DFT results

Calculations on KO$_{6}$ScTi$_{2}$ (Pmc2$_{1}$) with r2SCAN+U yield a total magnetic moment of 0.00 μB per formula unit.
With DFT (r2SCAN), we obtain for RhCoCuNi (Pmm2) (remark: another spin order may be lower) a total magnetic moment of 3.83 μB per formula unit.
Calculations on β-platinic oxide (Pnnm) with DFT (r2SCAN) yield a total magnetic moment of 0.00 μB per formula unit.
With DFT (r2SCAN), we obtain for Dy2PdCu (P21/m) (remark: 4f moments left out) a total magnetic moment of 0.00 μB per formula unit.
Calculations on Ca2LuCo7P3 (I-4m2) with DFT (r2SCAN) (remark: doubtful: the cell isn't fully relaxed; another spin order may be lower) yield a total magnetic moment of 4.86 μB per formula unit.
With r2SCAN+rVV10, we obtain for AgF$_{12}$Ga$_{11}$O$_{12}$ (C2) a total magnetic moment of 0.00 μB per formula unit.
Calculations on DyYN2 (P4/mmm) with DFT (PBEsol) (remark: another spin order may be lower) yield a total magnetic moment of 5.04 μB per formula unit.
With r2SCAN+U, we obtain for Ba$_{8}$F$_{32}$HgNi$_{7}$ (P1) (remark: the magnetic order is undecided) a total magnetic moment of 2.00 μB per formula unit.
With B3LYP, we obtain for Cr$_{3}$Cs$_{2}$KTe$_{6}$ (C2/m) (remark: another spin order may be lower) a total magnetic moment of 9.0 μB per formula unit.
With hybrid DFT (HSE06), we obtain for HfLiO$_{4}$Sc (P2/m) a total magnetic moment of 0.00 μB per formula unit.
Calculations on NiAs-type ferrous telluride with DFT (PBEsol) (remark: other calculations of this phase find no net moment) yield a total magnetic moment of 1.50 μB per formula unit.
Calculations on fresnoite-type Na$_{2}$O$_{8}$P$_{2}$V with r2SCAN+U yield a total magnetic moment of 0.00 μB per formula unit.
Calculations on beta-iron monoboride with hybrid DFT (HSE06) yield a total magnetic moment of 2.89 μB per formula unit.
With DFT (PBEsol), we obtain for Te$_{3}$V$_{2}$ (R$\bar{3}$) (remark: not the ground state) a total magnetic moment of 3.38 μB per formula unit.
Calculations on Ba$_{5}$CaO$_{96}$Ta$_{36}$ (C2) with DFT (r2SCAN) yield a total magnetic moment of 0.00 μB per formula unit.
Calculations on Co$_{4}$Ir$_{2}$NbW (Amm2) with DFT (PBEsol) (remark: doubtful; another spin order may be lower) yield a total magnetic moment of 0.55 μB per formula unit.
Calculations on S$_{4}$TiTl (P2$_{1}$/c) with r2SCAN+rVV10 yield a total magnetic moment of 0.00 μB per formula unit.
Calculations on Cr6CoAl (P4/mmm) with DFT (PBEsol) (remark: doubtful; another spin order may be lower) yield a total magnetic moment of 4.05 μB per formula unit.
Calculations on Pt7Ni2 (P-31m) with hybrid DFT (HSE06) (remark: other calculations of this phase find no net moment) yield a total magnetic moment of 5.01 μB per formula unit.
With r2SCAN+rVV10, we obtain for BaEuI$_{4}$ (C2/c) a total magnetic moment of 7.00 μB per formula unit.
With DFT (PBEsol), we obtain for KNa$_{5}$O$_{2}$S$_{6}$V$_{2}$ (Pna2$_{1}$) a total magnetic moment of 0.00 μB per formula unit.
With DFT (r2SCAN), we obtain for CuGe$_{2}$LiY$_{2}$ (Pmmn) a total magnetic moment of 0.00 μB per formula unit.
With DFT (PBE), we obtain for HgK$_{2}$Te$_{2}$ (Ibam) a total magnetic moment of 0.00 μB per formula unit.
Calculations on AgCuF$_{6}$Rb$_{2}$ (Fm$\bar{3}$m) with DFT (r2SCAN) yield a total magnetic moment of 0.00 μB per formula unit.